Calculated properties

* AlPtMnNb (F-43m): OFR2 volume per atom 14.4 Å3/atom
* Ga2Zn2CaBa (P-3m1): r2SCAN meta-GGA unscreened plasma frequency 3.61 eV, √⟨v_F²⟩ 5.66 ×10⁵ m/s, ρ0λ product 23.0 ×10⁻¹⁶ Ω m², minimum unscreened plasma frequency 3.29 eV, highest plasma frequency ωp in any direction 3.75 eV, ρ × λ (best axis) 21.4 ×10⁻¹⁶ Ω m²
* CoLaBN (P4/nmm): PBEsol+DMFT largest local d moment surviving at long times in the paramagnet 0.086 Bohr magnetons, largest instantaneous d-shell magnetic moment 1.406 Bohr magnetons, quasiparticle mass renormalization 1.203
* amorphous Si0.8Zn0.2O1.8 on 4H-SiC: r2SCAN with hybrid band edges (remark: a learned potential made the glass; this method failed a lab check: barrier for electrons) conduction-edge offset (Si0.8Zn0.2O1.8 relative to 4H-SiC) 2.12 eV
* Ga9Ni2Sc3 (Immm): r2SCAN meta-GGA elastic constant C11 197 GPa, elastic constant C12 68.1 GPa, elastic constant C13 53.2 GPa, elastic constant C22 142 GPa, elastic constant C23 54.2 GPa, elastic constant C33 199 GPa
* Zn3Ni2Pd(1 1 0) (P4/mmm), 3.9-Å-thick slab: SevenNet-l3i5 (machine-learned potential) surface energy γ 1.18 J m⁻²
* NbTa3C4(2 0 1) (Cmmm), sites: 1: RPA, on RPBE's structures hydrogen adsorption energy in the random phase approximation 0.10 eV
* AlAuS2 (C2/m): HSE06 hybrid DFT volume per atom 19.4 Å3/atom
* SnAl4S7 (Pmn21): r2SCAN meta-GGA mean net atomic charge of Al from Bader analysis 2.35 e, mean net atomic charge of Sn from Bader analysis 1.13 e, mean net atomic charge of S from Bader analysis -1.50 e
* ZrAlMgN3 (Cmcm): the learned potential PET-MAD, at its own relaxed structure and not DFT's equilibrium volume predicted by a machine-learned interatomic potential 12.97 Å3/atom, MLFF-predicted E_form after MLFF relaxation -1.131 eV per atom, ML-potential decomposition energy (negative if stable, all structures relaxed with the same potential) 500 meV per atom
* Pt3Fe (Cmmm): r2SCAN with spin–orbit coupling magnetic anisotropy constant K 1.54 MJ/m³, MCA energy 0.57 meV per magnetic atom, anisotropy field Ba 4.6 T, magnetic hardness parameter √(K/(μ₀M_s²)) 1.64, theoretical maximum energy product 143 kJ/m³, magnetic polarization J (spin only) 0.85 T [experimental value: Pt3Fe (chemically disordered, Fm-3m): magnetic anisotropy constant = 0.006 MJ/m³ (film, uniaxial Ku, disordered by ion irradiation); Pt3Fe (disordered, Fm-3m): saturation moment per atom = 1 μB (disordered by plastic deformation, 24.9 at.% Fe)]
* CuPd2Sc3 (P4/mmm): GGA-PBEsol bulk modulus B0 114 GPa